According to r²SCAN+rVV10 with HSE06 band edges, a F_S center in Cs2Ba3Cu2Sb2S10 (space group C2/m) (crystallographic position 8j, x/a = 0.17, y/b = 0.26, z/c = 0.23) has a zero phonon line (hole capture at charge -2) of 1.58 eV, a relaxation energy (hole capture at charge -2) of 0.70 eV, a mean phonon energy (hole capture at charge -2) of 13 meV, a lower bound on the Huang Rhys factor (hole capture at charge -2) of 52.8, a classical barrier to nonradiative capture (hole capture at charge -2) of 0.28 eV and an emission peak if radiative (hole capture at charge -2) of 0.89 eV. At the r²SCAN+rVV10 with HSE06 band edges level, a Cd_i center in Cd2ZnTe3 (space group Cc) (remark: further charges may be stable) shows a zero phonon line (hole capture at charge +1) of 1.33 eV, a relaxation energy (hole capture at charge +1) of 0.39 eV, an emission peak if radiative (hole capture at charge +1) of 0.95 eV and an emission width at 300 K (hole capture at charge +1) of 0.34 eV. According to DD-RSH-CAM, a Cr_Al center in α-Al2O3 (space group R-3c) (remark: further charges may be stable) has a zero phonon line (hole capture at charge -1) of 6.81 eV, a relaxation energy (hole capture at charge -1) of 1.68 eV, a mean phonon energy (hole capture at charge -1) of 84 meV, a lower bound on the Huang Rhys factor (hole capture at charge -1) of 20.0, a classical barrier to nonradiative capture (hole capture at charge -1) of 3.90 eV and an emission peak if radiative (hole capture at charge -1) of 5.12 eV. According to r²SCAN with HSE06 band edges, an In_Hf center in m-HfO2 (remark: further charges may be stable) has a zero phonon line (electron capture at charge 0) of 4.83 eV, a relaxation energy (electron capture at charge 0) of 1.14 eV, a mean phonon energy (electron capture at charge 0) of 49 meV, a lower bound on the Huang Rhys factor (electron capture at charge 0) of 23.5, a classical barrier to nonradiative capture (electron capture at charge 0) of 2.97 eV and an emission peak if radiative (electron capture at charge 0) of 3.69 eV. According to r²SCAN with HSE06 band edges, Si on V's site in GaVO4 (space group Cmcm) has a zero phonon line (electron capture at charge 0) of 3.00 eV, a relaxation energy (electron capture at charge 0) of 1.03 eV, a mean phonon energy (electron capture at charge 0) of 72 meV, a lower bound on the Huang Rhys factor (electron capture at charge 0) of 14.2, a classical barrier to nonradiative capture (electron capture at charge 0) of 0.95 eV and an emission peak if radiative (electron capture at charge 0) of 1.97 eV. At the r²SCAN with HSE06 band edges level, Mg at the Sm position in C2 Cs1 O6 Sm1 (space group C2/c, No. 15) (remark: further charges may be stable) shows a zero phonon line (electron capture at charge 0) of 4.06 eV, a relaxation energy (electron capture at charge 0) of 1.31 eV, a mean phonon energy (electron capture at charge 0) of 89 meV, a classical barrier to nonradiative capture (electron capture at charge 0) of 1.43 eV, an emission peak if radiative (electron capture at charge 0) of 2.75 eV and an emission width at 300 K (electron capture at charge 0) of 0.83 eV. At the r²SCAN+rVV10 with HSE06 band edges level, a Sb_In center in ordered In0.75Al0.25Sb (space group I-42m) (crystallographic site 4d, (x, y, z) = (0, 0.5, 0.25)) (remark: further charges may be stable) shows a zero phonon line (electron capture at charge +2) of 0.56 eV, a relaxation energy (electron capture at charge +2) of 0.11 eV, a mean phonon energy (electron capture at charge +2) of 19 meV, a lower bound on the Huang Rhys factor (electron capture at charge +2) of 5.7, a classical barrier to nonradiative capture (electron capture at charge +2) of 0.45 eV and an emission peak if radiative (electron capture at charge +2) of 0.45 eV. According to r²SCAN with HSE06 band edges, a Mn_i center in Si has a zero phonon line (hole capture at charge 0) of 0.75 eV, a relaxation energy (hole capture at charge 0) of 0.08 eV, an emission peak if radiative (hole capture at charge 0) of 0.68 eV and an emission width at 300 K (hole capture at charge 0) of 0.15 eV. According to r²SCAN+rVV10 with HSE06 band edges, As on S's site in TiS3 (space group P21/m) (site 2e at 0.03 0.25 0.82) (remark: further charges may be stable) has a zero phonon line (hole capture at charge -1) of 0.61 eV, a relaxation energy (hole capture at charge -1) of 0.20 eV, a mean phonon energy (hole capture at charge -1) of 31 meV, a lower bound on the Huang Rhys factor (hole capture at charge -1) of 6.3, a classical barrier to nonradiative capture (hole capture at charge -1) of 0.21 eV and an emission peak if radiative (hole capture at charge -1) of 0.41 eV. According to r²SCAN with HSE06 band edges, a Va_S center in ordered ZnSe0.75S0.25 (space group R3m) (remark: further charges may be stable) has a zero phonon line (electron capture at charge +1) of 1.63 eV, a relaxation energy (electron capture at charge +1) of 1.24 eV, a mean phonon energy (electron capture at charge +1) of 12 meV, a lower bound on the Huang Rhys factor (electron capture at charge +1) of 103.6 and a classical barrier to nonradiative capture (electron capture at charge +1) of 0.03 eV. At the r²SCAN with HSE06 band edges level, S on F's site in SrLa2S2F4 (space group I4/mmm) shows a zero phonon line (electron capture at charge 0) of 1.48 eV, a relaxation energy (electron capture at charge 0) of 1.05 eV, a mean phonon energy (electron capture at charge 0) of 31 meV, a lower bound on the Huang Rhys factor (electron capture at charge 0) of 34.1 and a classical barrier to nonradiative capture (electron capture at charge 0) of 0.05 eV. According to r²SCAN with HSE06 band edges, a La_Zr center in La2Zr2O7 (space group C2/m) has a zero phonon line (electron capture at charge 0) of 4.17 eV, a relaxation energy (electron capture at charge 0) of 1.47 eV, a mean phonon energy (electron capture at charge 0) of 54 meV, a lower bound on the Huang Rhys factor (electron capture at charge 0) of 27.5, a classical barrier to nonradiative capture (electron capture at charge 0) of 1.24 eV and an emission peak if radiative (electron capture at charge 0) of 2.70 eV.